First-principles data

Crystal	Space group	System	Functional	Remark	Energy relative to the Fm-3m order [meV/atom]
Co6 Ni1 Ti1	P4/mmm	P4/mmm-type order, 33% pairs of dissimilar atoms	N12	doubtful: it includes the strain energy of another functional's geometry	-20.87